First-principles data

| formula | symmetry | functional | result |
|---|---|---|---|
| Al5P4As | R3m | GFN1-xTB (tight binding) | cell volume (hexagonal axes) 644.1 Å³; number of formula units Z 3; volume per atom 21.47 Å³ |
| Mg7O6(OH)2 | P-3m1 | r2SCAN meta-GGA | cell volume (Z = 1) 150.4 Å³ |